Simulation summary

monoclinic Ag2HgGeTe2S2 in C2, monoclinic, (100) facet, Ag-terminated, with Te beneath, from the bulk band edges
functional: HSE
surface electron affinity: 4.3 eV

Y2VO5 in C2/c, (001) surface, ending in YO over O, from the bulk band edges
functional: HSE
surface electron affinity: 1.8 eV